Calculated properties

Compound	Symmetry	System	Method	Remark	Result	observed
GaN	-	Mg interstitial defect	the study of a defect (r²SCAN, against HSE06's band edges)	-	ΔEf of the defect at midgap under optimal growth conditions for its formation 2.96 eV; interstitial E_f at EF = Eg/2 (elemental chemical potential) 2.29 eV	-
Nb4W3	-	(0001) film, about 13 Å thick ({111} on the underlying cubic axes)	HSE06	doubtful	density of states within about 0.2 eV of the Fermi energy 0.611 states/eV per atom	-
ZrGa2Al	No. 119	-	r2SCAN	-	rigidity modulus 84.9 GPa; E-modulus 203 GPa; Poisson coefficient 0.19; D_calc 6.20 g/cm^3; bulk modulus B 110 GPa; A^U 0.62	-
Pb2MgNpO8	Cmmm	-	r2SCAN	-	avg. Bader charge (Pb) 2.19 e; avg. Bader charge (Mg) 1.78 e; avg. Bader charge (Np) 2.85 e; avg. Bader charge (O) -1.13 e	-
CsBaCuO2	No. 62	-	r²SCAN+U	-	cell volume per atom 22 Å³/atom	-
orthorhombic Gd3NbO7(010)/rhombohedral KPrO2(10-14) stack	-	-	r²SCAN+rVV10 with HSE06 band edges	4f levels left out	valence band offset ΔEv (positive if lower in the substrate) -0.14 eV; conduction band offset ΔEc (positive if lower in the substrate) -0.91 eV	-
K4NaCe3O8	R-3m	-	r²SCAN+U	-	principal component of the electric field gradient at the sodium site 0.94 ×10²¹ V/m²; ηQ(Na) 0.00; Na quadrupolar coupling constant CQ (absolute value) 2.37 MHz; maximum sodium nuclear quadrupole resonance (NQR) frequency 1.19 MHz	-
LiAgTcBr6	No. 163	-	r²SCAN+rVV10	-	conduction-band density-of-states effective mass 4.2 m0; conduction band effective density of states Nc at 300 K 2.1e+20 cm^-3; spacing of the two lowest conduction bands in the spin channel of the CBM 0.00 eV; hole effective mass 1.7 m0; hole DOS effective mass 1.6 m0; effective density of states in the valence band at 300 K 5e+19 cm^-3	-
Ba3LaB24	P4/mmm	(114) surface, ending in 12 B over Ba3La	r2SCAN	-	work function φ 3.8 eV	-
NaTl2InCl6	P21/c	-	r²SCAN+rVV10	-	nearest-neighbour bond length d(In–Cl) 2.52 Å; nearest-neighbour bond length d(Na–Cl) 2.72 Å; nearest-neighbour bond length d(Tl–Cl) 3.20 Å	-
Cs3Rb3MnCl8	R-3m	-	r²SCAN+U+rVV10	-	E above hull 59 meV per atom; D_calc 2.89 g/cm^3	-
Y4ZnSe3	No. 221	-	r2SCAN	-	elastic modulus c11 178 GPa; elastic modulus c12 24.4 GPa; elastic modulus c44 29.0 GPa	-
NaHg6Zn	No. 121	-	r²SCAN+rVV10, from the optical spectrum	-	Drude plasma energy ħω_p 4.79 eV	-
Ba3YAl2O8	No. 13	-	HSE06	-	calculated VBM–CBM gap 2.3 eV	-
CaMn(PO4)2	No. 12	-	HSE06	-	calculated VBM–CBM gap 3.1 eV	-
alpha-BBO (BaB2O4)	-	valence-band holes	HSE06 + SOC	-	maximum power factor divided by relaxation time at 300 K 13 ×10¹⁰ W/(m K² s); maximum power factor divided by relaxation time at 600 K 12 ×10¹⁰ W/(m K² s); maximum power factor divided by relaxation time at 900 K 11 ×10¹⁰ W/(m K² s)	-
Au14InSb	No. 38	-	r2SCAN	-	occupation n_5d per Au atom 9.7; centroid of the occupied Au 5d PDOS (EF = 0) -4.35 eV; occupation n_5s per In atom 1.4; centroid of the occupied In 5s PDOS (EF = 0) -6.08 eV; occupation n_5p per In atom 2.4; centroid of the occupied In 5p PDOS (EF = 0) -4.44 eV	-
Ba2(BO3)Br	No. 164	-	r2SCAN	-	enthalpy of formation -3.0 eV atom⁻¹	-
Ba6ON2F3	No. 12	-	r2SCAN	-	cell volume per atom 22 Å³/atom	-
NpCl3	Cmcm	-	r²SCAN+rVV10	-	E above hull 30 meV per atom; energy of cohesion 4.72 eV atom⁻¹; D_calc 5.75 g/cm^3; E_form (SOC) -2.442 eV atom⁻¹	NpCl3 (P63/m): density = 5.58 g/cm³, formation enthalpy = -904.3 kJ/mol, or -2.343 eV/atom (298 K)
Zr6RhN	No. 2	-	r2SCAN	-	Zr 4d projected DOS at the Fermi level (states/eV per Zr atom) 0.71; Rh 4d projected DOS at the Fermi level (states/eV per Rh atom) 0.42; N 2p projected DOS at the Fermi level (states/eV per N atom) 0.041	-
Cs5AgO2Te	No. 123	-	PET-OMat-S (machine-learned potential)	-	lowest q = 0 optical phonon frequency ν_opt (minus sign if imaginary) 29.71 cm^-1	-
RbCdCrF6	No. 74	-	r²SCAN+U	-	conduction-band density-of-states effective mass 1.1 m0; conduction band effective density of states Nc at 300 K 2.7e+19 cm^-3; spacing of the two lowest conduction bands in the spin channel of the CBM 0.28 eV; hole DOS effective mass 25 m0; effective density of states in the valence band at 300 K 3.1e+21 cm^-3; VB1–VB2 splitting in the spin channel of the VBM 0.25 eV	-
GdRhSi(0 0 1) surface	No. 62	terminated by Gd over Si	r2SCAN	-	surface energy 1.6 J m⁻²	-